Simulation summary

According to DFT-r2SCAN, V2Ru3Ir3 (R-3m) (1 + 1 superlattice) has a calculated density of 14.96 g cm⁻³, an average nearest-neighbor distance ⟨d_NN⟩ of 2.679 angstrom, a lattice parameter a of 5.357 angstrom, a c of 13.16 angstrom, a mean interatomic distance between iridium and its 12 nearest neighbouring atoms of 2.681 angstrom and a mean interatomic distance between ruthenium and its 12 nearest neighbouring atoms of 2.681 angstrom.

According to DFT-HSE06, SnPb6S7 (R-3m, No. 166) has a calculated density of 7.157 g cm⁻³, an average nearest-neighbor distance ⟨d_NN⟩ of 2.968 angstrom, a lattice parameter a of 4.205 angstrom, a c of 72.10 angstrom and a ⟨d⟩ from the S site to its 6 NNs of 2.974 angstrom.

At the DFT-r2SCAN level, Sn3Au2Mn (C2221, No. 20) shows a calculated density of 9.93 g cm⁻³, an energy above the convex hull of competing phases of 87 meV atom⁻¹, a cohesive energy E_c of 3.40 eV atom⁻¹ and a density of states at the Fermi level of 0.42 per eV per atom.

At the DFT-r2SCAN level, Al9Co2Sr (P6/mmm, No. 191) shows a calculated density of 3.59 g cm⁻³, an energy above the convex hull of competing phases of -53 meV atom⁻¹, a cohesive energy E_c of 4.03 eV atom⁻¹ and a density of states at the Fermi level of 0.13 per eV per atom. Measurements on Al9Co2Sr (P6/mmm) find a density of 3.49 g/cm³ (single crystal, measured density).

At the DFT-r2SCAN level, amorphous Ni75Mo10P15 (at.%) (remark: a learned potential made the glass) shows a mass density (ρ) of 8.59 g cm⁻³.

At the DFT-r2SCAN level, AlZn4Rh5 (P4/mmm, No. 123) shows a calculated density of 10.05 g cm⁻³, an average nearest-neighbor distance ⟨d_NN⟩ of 2.571 angstrom, a lattice parameter a of 2.980 angstrom, a c of 14.93 angstrom and a ⟨d⟩ from the Rh site to its 14 NNs of 2.754 angstrom.

According to DFT-r2SCAN, BiZnSrF (P4/nmm, No. 129) (remark: elastically unstable) has a calculated density of 6.94 g cm⁻³.

At the r2SCAN+rVV10 level, PtMgCuO4 (P2/m, No. 10) shows a calculated density of 7.91 g cm⁻³ and a cohesive energy E_c of 4.47 eV atom⁻¹.

At the r2SCAN+U level, CaMn4O8 (R-3m) shows a calculated density of 3.87 g cm⁻³.

According to DFT-r2SCAN, SnSc2YC (P4/mmm, No. 123) has a calculated density of 5.097 g cm⁻³, an average nearest-neighbor distance ⟨d_NN⟩ of 2.499 angstrom, a lattice parameter a of 4.565 angstrom, a c of 4.839 angstrom and a ⟨d⟩ from the Sn site to its 12 NNs of 3.294 angstrom.

According to r2SCAN+rVV10, AgGeSiTe4 (P1) has a calculated density of 5.66 g cm⁻³, an energy above the convex hull of competing phases of 43 meV atom⁻¹, a cohesive energy E_c of 3.18 eV atom⁻¹ and a density of states at the Fermi level of 0.05 per eV per atom.

At the DFT-r2SCAN level, TlCsO2 (R3m, No. 160) shows a calculated density of 8.281 g cm⁻³, an average nearest-neighbor distance ⟨d_NN⟩ of 2.508 angstrom, a lattice parameter a of 3.540 angstrom, a c of 20.46 angstrom and a ⟨d⟩ from the Cs site to its 6 NNs of 3.035 angstrom.